Calculated properties

Cu₂Y₃La in P4/mmm; r²SCAN; resistivity–mean free path product along the worst axis: 28.3 ×10⁻¹⁶ Ω m²
ZnRh₄Nb₅ in P4/mmm; r²SCAN; resistivity–mean free path product along the worst axis: 15.9 ×10⁻¹⁶ Ω m²